Computed values

Al9 Cu4 Y11 (space group No. 65) / DFT (r2SCAN) / net magnetic moment: 0.0 μB/atom
SrCaPt4Sb4 (space group P4mm), +4.5% biaxial strain in the (001) plane / DFT (r2SCAN) / strain normal to the (001) plane: -5.616 %
Cl1 Mn1 O6 Se2 Sm1 (space group No. 2) / r2SCAN+U (remark: 4f levels left out) / energy above hull: 0.0 meV/atom / density: 4.71 g/cm³ / net moment without 4f moments: 5 μB per formula unit
Cd4 Se5 Zn1 (space group No. 160) / DFT (r2SCAN) / volume: 28 Å³/atom